Within HSE06, N on O's site in cubic Sc2O3 [Ia-3] is found to have a transition level above valence band (+4/+2) of 1.30 eV, a transition level below conduction band (+4/+2) of 4.39 eV, a transition level above valence band (+2/0) of 1.87 eV, a transition level below conduction band (+2/0) of 3.83 eV, a transition level above valence band (0/-1) of 2.19 eV and a transition level below conduction band (0/-1) of 3.51 eV.
Vanadium substituting for Zr in glassy Zr33.33O66.67 (arithmetic mean over sites) was studied in r2SCAN (remark: the same calculation in HSE06 failed its lab check; a learned potential made the glass), where its transition level above valence band (+1/0) equals 1.55 eV, its transition level above valence band (0/-1) equals 2.27 eV and its transition level above valence band (-1/-2) equals 3.53 eV.
Within r²SCAN+rVV10 with HSE06 band edges, the Al vacancy (V_Al) in monoclinic K3Al2As3 [P21/m] (remark: further charges may be stable) is found to have a transition level above valence band (+1/-1) of 0.62 eV, a transition level below conduction band (+1/-1) of 1.47 eV, a transition level above valence band (-2/-3) of 1.54 eV and a transition level below conduction band (-2/-3) of 0.55 eV.
Within HSE06, N substituting for O (N_O) in monoclinic silver selenite [P21/c] (4e Wyckoff site, (x, y, z) = (0.31, 0.22, 0.81)) is found to have a transition level above valence band (+1/0) of 0.48 eV, a transition level below conduction band (+1/0) of 2.86 eV, a transition level above valence band (0/-1) of 1.27 eV and a transition level below conduction band (0/-1) of 2.08 eV.
Within HSE06, the Nb vacancy (V_Nb) in orthorhombic LaMg2NbN4 [Pmn21] (remark: further charges may be stable) is found to have a transition level above valence band (+3/+1) of 1.28 eV, a transition level below conduction band (+3/+1) of 2.22 eV, a transition level above valence band (+1/-1) of 2.33 eV, a transition level below conduction band (+1/-1) of 1.17 eV, a transition level above valence band (-1/-5) of 2.60 eV and a transition level below conduction band (-1/-5) of 0.90 eV.
Mn on Y's site in SrY2O4 [Cmcm] was studied in HSE06, where its transition level above valence band (+1/0) equals 1.36 eV, its transition level below conduction band (+1/0) equals 3.34 eV, its transition level above valence band (0/-1) equals 2.57 eV and its transition level below conduction band (0/-1) equals 2.13 eV.
Ga on Sn's site next to a vacancy of O in rutile SnO2 [P42/mnm] was studied in r2SCAN (remark: at or just beyond a band edge in HSE06), where its transition level above valence band (+1/0) equals 1.88 eV.
N substituting for Sn (N_Sn) in MgAgAs-type ScAuSn was studied in r²SCAN with HSE06 band edges, where its transition level above valence band (0/-1) equals 0.03 eV and its transition level below conduction band (0/-1) equals 0.28 eV.
Interstitial H in Li4UO5 [I4/m] was studied in HSE06, where its transition level above valence band (+1/0) equals 2.50 eV and its transition level below conduction band (+1/0) equals 1.53 eV.
Within r²SCAN+rVV10 with HSE06 band edges, interstitial Br (Br_i) in monoclinic RbTi2Br9 [P2/c] is found to have a transition level above valence band (+1/0) of 1.77 eV, a transition level below conduction band (+1/0) of 0.93 eV, a transition level above valence band (0/-1) of 2.00 eV and a transition level below conduction band (0/-1) of 0.69 eV.
Zn vacancy in Cu2ZnSnSe3S [P1] was studied in r²SCAN with HSE06 band edges, where its transition level above valence band (0/-1) equals 0.03 eV, its transition level below conduction band (0/-1) equals 0.87 eV, its transition level above valence band (-1/-2) equals 0.13 eV and its transition level below conduction band (-1/-2) equals 0.78 eV.
Nb on Hf's site in Hf3SnO8 [P2] (site 1a at 0 0 0) was studied in HSE06, where its transition level above valence band (+1/0) equals 3.97 eV, its transition level below conduction band (+1/0) equals 1.54 eV, its transition level above valence band (0/-1) equals 4.79 eV and its transition level below conduction band (0/-1) equals 0.71 eV.
Interstitial Tm (Tm_i) in cubic thulium titanate [Fd-3m] was studied in HSE06 (remark: 4f levels left out), where its transition level above valence band (+2/+1) equals 3.74 eV and its transition level below conduction band (+2/+1) equals 0.67 eV.
Within r²SCAN+rVV10 with HSE06 band edges, Te vacancy in CaAcAgTe3 [P21/m] (site 2e at 0.75 0.25 0.99) (remark: further charges may be stable) is found to have a transition level above valence band (+2/+1) of 0.49 eV, a transition level below conduction band (+2/+1) of 0.99 eV, a transition level above valence band (+1/0) of 0.62 eV and a transition level below conduction band (+1/0) of 0.85 eV.
Al substituting for Ge (Al_Ge) in trigonal GeSi3O8 [P3221] was studied in r²SCAN with HSE06 band edges (remark: further charges may be stable), where its transition level above valence band (0/-1) equals 2.47 eV and its transition level below conduction band (0/-1) equals 4.50 eV.
Within HSE06, B on Al's site in amorphous Zr2Al2O7 (mean over sites) (remark: this method failed its lab check; a learned potential made the glass; the carrier often lies away from the defect) is found to have a transition level above valence band (+1/0) of 1.02 eV, a transition level below conduction band (+1/0) of 4.25 eV, a transition level above valence band (0/-1) of 4.66 eV and a transition level below conduction band (0/-1) of 0.62 eV.